crystal & space group & theory & result \\
\hline
Ti3VO8 & C222 & DFT-LDA & total magnetic moment per formula unit 0.89 μB \\
Ba2CaSeO6 & Fm-3m & r²SCAN & magnetic moment per formula unit 0.00 μB \\